Simulation summary

When monoclinic CaMgAs₂O₇ in C2 is calculated with r2SCAN+rVV10, the magnetic moment per formula unit is 0.00 μB.
We ran r2SCAN+rVV10 on orthorhombic TiVTa₂O₈ in Imm2 (remark: another spin order may be lower) and found that its total spin moment per formula unit is 3.0 μB.